crystal	symmetry	functional	formation energy from the elements [eV atom⁻¹]
GaZnZr$_{2}$	P4/mmm	optPBE-vdW	-0.4
MgZnGa	F-43m	RPA@r2SCAN	0.0
Ho$_{5}$Rh$_{3}$	P6$_{3}$/mcm	DFT (r2SCAN)	-0.8
Al$_{2}$LaNi	Cmcm	DFT (r2SCAN)	-0.6
Y2Ga2AlN5	R3m	DFT (r2SCAN)	-1.0
CeHo$_{5}$N$_{6}$	C2/m	DFT (r2SCAN)	-2.0
Al$_{2}$LiMg$_{2}$Ni$_{3}$	P4/mmm	DFT (r2SCAN)	-0.4
Ca7Sn3O2	Cmmm	DFT (r2SCAN)	-1.5